{"compound": "Al4NiAg2Co", "space_group": "Pmmm", "method": "optB88-vdW", "net magnetic moment [μB per atom]": 0.02}
{"compound": "PdCo2CrN", "space_group": "P4/mmm", "system": "+2.4% uniaxial strain along [001], other dimensions held", "method": "r²SCAN", "remark": "doubtful: two programs disagree under PBEsol", "net magnetic moment [μB per atom]": 1.33}
{"compound": "wurtzite AlSb", "space_group": "P63mc", "method": "HSE06+D3", "net magnetic moment [μB per atom]": 0.00}
{"compound": "NaMg3Ga8", "space_group": "P3m1", "method": "r²SCAN", "net magnetic moment [μB per atom]": 0.00}
{"compound": "Ti11Fe5Ca16O47", "space_group": "P1", "method": "r2SCAN+U", "net magnetic moment [μB per atom]": 0.06}
{"compound": "HfTaCoSi2", "space_group": "I-4m2", "method": "LDA", "net magnetic moment [μB per atom]": 0.00}
{"compound": "NbCo4Ti5", "space_group": "P4/mmm", "system": "at 6 GPa", "method": "r²SCAN", "remark": "doubtful", "net magnetic moment [μB per atom]": 0.33}
{"compound": "2H-niobium(IV) sulfide", "space_group": "P6_3/mmc", "method": "r2SCAN+rVV10", "net magnetic moment [μB per atom]": 0.00}
{"compound": "MoVC", "space_group": "P3m1", "method": "r²SCAN", "net magnetic moment [μB per atom]": 0.00}
{"compound": "Pb3AsI3", "space_group": "P21/m", "method": "r2SCAN+rVV10", "net magnetic moment [μB per atom]": 0.00}
{"compound": "Pt6MnHf", "space_group": "P4/mmm", "method": "r²SCAN", "net magnetic moment [μB per atom]": 0.62}
{"compound": "ZrCrCa2O6", "space_group": "P2_1/c", "method": "r2SCAN+U", "net magnetic moment [μB per atom]": 0.20}
{"compound": "Pb2La5Ge2", "space_group": "Cmce", "method": "r²SCAN", "remark": "the magnetic order is undecided", "net magnetic moment [μB per atom]": 0.10}
{"compound": "TaTi2C3", "space_group": "P-3m1", "method": "r²SCAN", "net magnetic moment [μB per atom]": 0.00}
{"compound": "CrPSe4", "space_group": "C2/m", "method": "r2SCAN+rVV10", "net magnetic moment [μB per atom]": 0.00}
{"compound": "VOsO4", "space_group": "Cmmm", "method": "r2SCAN+U", "net magnetic moment [μB per atom]": 0.00}
{"compound": "Na2SeS4", "space_group": "C2/c", "method": "HSE06+D3", "net magnetic moment [μB per atom]": 0.00}
{"compound": "Cu2SiF8", "space_group": "C2/m", "method": "r2SCAN+U+rVV10", "net magnetic moment [μB per atom]": 0.00}
{"compound": "Cu2CoCa", "space_group": "R3m", "method": "HSE", "net magnetic moment [μB per atom]": 0.46}
{"compound": "PbSi7N10", "space_group": "Pc", "method": "r²SCAN", "net magnetic moment [μB per atom]": 0.00}
{"compound": "Ti18Mn3BaO38", "space_group": "P-1", "method": "r2SCAN+U", "net magnetic moment [μB per atom]": 0.18}
{"compound": "EuCrO4", "space_group": "I41/amd", "method": "r²SCAN", "net magnetic moment [μB per atom]": 1.17}
{"compound": "MnNi3Se4", "space_group": "P-43m", "method": "r²SCAN", "net magnetic moment [μB per atom]": 0.00}
{"compound": "Mo12RhIn11O48", "space_group": "Cmmm", "method": "r2SCAN+U", "remark": "the magnetic order is undecided", "net magnetic moment [μB per atom]": 0.00}
{"compound": "FeB (iron monoboride)", "space_group": "Cmcm", "system": "+1.5% uniaxial strain along [010], other dimensions held", "method": "GGA-PBEsol", "remark": "doubtful", "net magnetic moment [μB per atom]": 0.59, "measured": "unstrained FeB (FeB type, Pnma): saturation moment per atom 0.56 μB (bulk magnetic measurements)"}
{"compound": "GeBPO5", "space_group": "C2/c", "method": "r2SCAN+rVV10", "net magnetic moment [μB per atom]": 0.00}
{"compound": "Li4Sr3Ge2N6", "space_group": "C2/m", "method": "r²SCAN", "net magnetic moment [μB per atom]": 0.00}
{"compound": "NiPS", "space_group": "P2_13", "method": "r²SCAN", "net magnetic moment [μB per atom]": 0.18}
{"compound": "AgPdBa4", "space_group": "C2/c", "method": "r2SCAN+rVV10", "net magnetic moment [μB per atom]": 0.07}
{"compound": "MnV2TeO7", "space_group": "P-1", "method": "r2SCAN+U", "net magnetic moment [μB per atom]": 0.64}
{"compound": "Bi8S3", "space_group": "R-3m", "method": "r2SCAN+D4", "net magnetic moment [μB per atom]": 0.00}
{"compound": "IrRhCo2Se8", "space_group": "P2/m", "method": "r²SCAN", "net magnetic moment [μB per atom]": 0.30}